Computed values

When F_{i} in beta-BaZrF6 is calculated with r2SCAN with HSE06 band edges, the number of unpaired electrons in the +1 charge state is 0.00, the number of unpaired electrons in the 0 charge state is 1 and the number of unpaired electrons in the -1 charge state is 0.00.

When Ti3Co2 (P4/mmm) is calculated with DFT-r2SCAN, the CIELAB lightness L* is 75, the a* is 1, the CIE b* is -4 and the C* value in CIELAB color space is 4.

We ran rVV10 on CIN (R3m) (under an applied pressure of 4 GPa) and found that its volume is 20.3 Å³/atom.

We ran BEEF-vdW, on RPBE's structures on a (100)-oriented surface of spinel Co3S4 and found that its H adsorption energy (BEEF-vdW) is 0.14 eV, its S adsorption energy (BEEF-vdW) is 0.29 eV and its ΔE_H* − ΔE_S* from BEEF-vdW is -0.15 eV.

When Y2Pt3PdSn2 (P3m1) (in the Y2Pt3PdGa2 lattice) is calculated with DFT-PBEsol, the bulk modulus B is 198 GPa.

When MgHg4S5 (I-4m2) is calculated with r2SCAN+rVV10, the electron effective mass for density of states calculations is 0.072 m_0, the effective density of states for electrons at T = 300 K is 4.8e+17 cm⁻³, the energy distance from the lowest conduction band to the next is 1.81 eV, the m_h is 0.80 m_0, the hole DOS mass m_dh is 1.6 m_0 and the N_v at 300 K is 4.8e+19 cm⁻³.

We ran DFT-r2SCAN on NbNiIrAl (I-4m2) and found that its CIELAB lightness L* is 79, its a* is 1, its CIE b* is 4 and its C* value in CIELAB color space is 5.

When P63/mmc InGaO3(11-20) on I-42m Cu2ZnGeSe4(101) is calculated with r2SCAN+rVV10, the work of interfacial separation is 1.08 J m⁻², the smallest cross-interface atomic separation is 1.93 angstrom and the dipole potential step across the interface is -1.40 eV.

We ran DFT-r2SCAN on Ti2MoGa3 (Cmmm) and found that its number of electrons in occupied 4p states per Ga atom is 2.3 and its mean energy of the filled gallium 4p states measured from the Fermi level is -3.48 eV.

We ran r2SCAN+SOC on conduction electrons in TmPdAs (Pnma) (remark: The undoped crystal's own electrons and holes change the coefficient by 10 μV/K or more up to 10¹⁹ per cm³ at 300 K, up to 10²⁰ at 600 K and up to 10²⁰ at 900 K, and the second set's often at heavier doping and lower temperature too. Those values hang on the gap, and on giving electrons and holes the same relaxation time. r2SCAN usually makes a gap too narrow. In the DFT code and without spin-orbit coupling, HSE06 gives these bands no gap) and found that its thermopower S with 1e+18 carriers/cm³ at 300 K is -12 μV/K, its thermopower S with 1e+19 carriers/cm³ at 300 K is -108 μV/K, its thermopower S with 1e+20 carriers/cm³ at 300 K is -108 μV/K and its thermopower S with 1e+21 carriers/cm³ at 300 K is -45 μV/K.

We ran DFT-r2SCAN on BaAu3Si (R3m) and found that its spectral position of the reflectivity minimum is 510 nm and its reflectance at the dip is 34 %.

We ran HSEsol+SOC on Na3H2F (Immm) (at 1.5 GPa) and found that its calculated bandgap is 4.88 eV.

When Li2Sc2O (Fd-3m) is calculated with r2SCAN+rVV10, the bulk modulus B is 57 GPa.

We ran r2SCAN+U on the (101) surface of SrV3O8 (C2/m) (ending in 2 O over 2 O and V) and found that its sphere-integrated magnetic moment of the topmost vanadium atoms is 0.04 Bohr magnetons.

When DyMoB4 (Pbam) is calculated with DFT-HSE06, the relaxation-time-normalized electrical conductivity of the undoped crystal parallel to the c axis at 300 K is 0.00051 ×10¹⁸ per Ω m s, the relaxation-time-normalized electrical conductivity of the undoped crystal parallel to the c axis at 600 K is 0.20 ×10¹⁸ per Ω m s and the relaxation-time-normalized electrical conductivity of the undoped crystal parallel to the c axis at 900 K is 1.8 ×10¹⁸ per Ω m s.

When SrPtAuSb2 (P21/m) is calculated with DFT-r2SCAN, the N_4d(E_F) of Sr in states/(eV·Sr atom) is 0.16, the N_5d(E_F) of Pt in states/(eV·Pt atom) is 0.21, the N_5d(E_F) of Au in states/(eV·Au atom) is 0.080, the N_5s(E_F) of Sb in states/(eV·Sb atom) is 0.031 and the N_5p(E_F) of Sb in states/(eV·Sb atom) is 0.33.

When Hf2ZrNi4As4 (I-42m) (in the Hf2ZrNi4Sb4 lattice) is calculated with HISS (remark: doubtful), the electron band mass is 0.45 m_0.

When Eu2RuH6 (Fm-3m) is calculated with r2SCAN+U, the mean Eu spin moment together with the spin it induces in its surroundings is 7 Bohr magnetons.

We ran DFT-r2SCAN on GaAl2N3 (P63mc) (biaxial ε_∥ = -1%, (0001) plane) and found that its relative change in the (0001) interplanar spacing is 0.509 %.

When Y2AgAuO4 (P-6m2) is calculated with DFT-r2SCAN, the electron band mass is 0.90 m_0.

When Tl3Fe2Cl9 (P-3m1) is calculated with r2SCAN+U+rVV10, the heat of formation is -1.14 eV/atom.

We ran AMSET, without screening, in r2SCAN with spin-orbit coupling on KSn (I41/acd) (temperature: 600, carriers: holes, doping: 19) and found that its hole mobility at 600 K (AMSET) is 6 cm²/(V s), its Seebeck coefficient calculated with AMSET at 600 K and a hole concentration of 10¹⁹ cm⁻³ is 360 μV/K and its (S²σ)_max for hole doping (AMSET, T = 600 K) is 2.4 μW/(cm K²).

When Nb2VRh9 (P4/mmm) is calculated with DFT-r2SCAN, the interband imaginary permittivity ε″ at 0.5 eV is 22, the interband imaginary permittivity ε″ at 0.75 eV is 46, the interband imaginary permittivity ε″ at 1 eV is 58, the interband imaginary permittivity ε″ at 1.25 eV is 52, the interband imaginary permittivity ε″ at 1.5 eV is 61 and the interband imaginary permittivity ε″ at 2 eV is 48.

We ran DFT-PBEsol on GaAl2P2Sb (I-4m2) and found that its Debye temperature (elastic) is 379.5 K.

We ran DFT-r2SCAN on MgRh2IrO6 (R3) (600 K) and found that its heat-carrier mean free path (median) is 39 nm, its median group velocity v_g of the heat carriers is 3.4 km s⁻¹ and its median τ of heat-carrying phonons is 11 ps.

We ran DFT-r2SCAN on Ba5Ru2O10 (C2221) (300 K) and found that its 3rd-order/2nd-order force ratio in percent for thermal displacements with classical statistics is 18, its percentage of the inverse lifetime of heat-carrying phonons due to four-phonon collisions is 10 and its coherences' conductivity κ_C as a percentage of total lattice thermal conductivity is 31.

We ran DFT-r2SCAN on LaNiGaN (P4/nmm) and found that its number of electrons in occupied 4s states per Ga atom is 1.2, its mean energy of the filled gallium 4s states measured from the Fermi level is -6.58 eV, its number of electrons in occupied 4p states per Ga atom is 2.0, its mean energy of the filled gallium 4p states measured from the Fermi level is -2.94 eV, its number of electrons in occupied 2p states per N atom is 4.0 and its mean energy of the filled nitrogen 2p states measured from the Fermi level is -3.03 eV.

When Cd3HgZn2Se6 (P1) is calculated with MACE-MPA-0 (machine-learned potential), the Hill shear modulus is 15.80 GPa, the aggregate Young's modulus Y (VRH) is 42.32 GPa, the highest Γ-point phonon frequency of the simulation cell is 191.9 cm⁻¹, the Cd2ZnSe3–Hg2ZnSe3 mixing energy (Imm2 endmembers as reference) is 0.027 meV atom⁻¹, the Hill-averaged Poisson ratio is 0.340 and the polycrystalline longitudinal sound velocity is 3.393 km s⁻¹.

We ran r2SCAN+U on Li2FeF6 (P42/mnm) and found that its hole eff. mass (ab plane) is 18 m_0.

When glassy Zr20Hf14Ba3O47.3N15.8 is calculated with r2SCAN+rVV10 (remark: a learned potential made the glass), the isochoric specific heat capacity from harmonic phonons at 100 K is 0.141 J/(g K), the isochoric specific heat capacity from harmonic phonons at 150 K is 0.211 J/(g K), the isochoric specific heat capacity from harmonic phonons at 200 K is 0.265 J/(g K), the isochoric specific heat capacity from harmonic phonons at 250 K is 0.305 J/(g K), the isochoric specific heat capacity from harmonic phonons at 300 K is 0.335 J/(g K) and the isochoric specific heat capacity from harmonic phonons at 400 K is 0.371 J/(g K).

When BeCu2PbTe4 (I-4) is calculated with rSCAN, the electronic density of states near the Fermi level (within about 0.2 eV) is 0.251 states/eV per atom.

We ran DFT-HSE06 on In2GaP2As (I-4m2) (biaxial ε_∥ = -1.5%, (001) plane) and found that its calculated smallest valence-to-conduction band gap at the same k-point is 1.270 eV.